Computed values

TiPtNi2 [P4/mmm] was studied in r2SCAN, where its ρλ figure of merit for basal-plane transport equals 34.42 10⁻¹⁶ Ω m² and its ρ × λ parallel to the c axis equals 45.23 10⁻¹⁶ Ω m².

Within PBEsol, AlAu₂Pd₂ [I4/mmm] is found to have a ρλ figure of merit for basal-plane transport of 10.79 10⁻¹⁶ Ω m², a ρ × λ parallel to the c axis of 12.18 10⁻¹⁶ Ω m², a Poisson's ratio ν_H in the Hill approximation of 0.403, a longitudinal sound velocity v_l (polycrystalline) of 4.050 km/s, a polycrystalline transverse sound velocity of 1.633 km/s and a Debye temperature from elastic wave velocities of 222.0 K.

ScHfP2 [R-3m] was studied in r2SCAN, where its ρλ figure of merit for basal-plane transport equals 12.56 10⁻¹⁶ Ω m² and its ρ × λ parallel to the c axis equals 13.48 10⁻¹⁶ Ω m².

Au₂SiSb [R-3m] was studied in r2SCAN, where its ρλ figure of merit for basal-plane transport equals 8.098 10⁻¹⁶ Ω m² and its ρ × λ parallel to the c axis equals 9.337 10⁻¹⁶ Ω m².